Computed values

1. KGdSiSe4 [P21]: r2SCAN+rVV10 Vzz(K) 0.86 ×10²¹ V/m², (Vxx − Vyy)/Vzz at the K site 0.36, abs(CQ) for K 1.26 MHz, highest nuclear quadrupole resonance frequency of potassium 0.644 MHz, Vzz(Gd) -7.10 ×10²¹ V/m², (Vxx − Vyy)/Vzz at the Gd site 0.73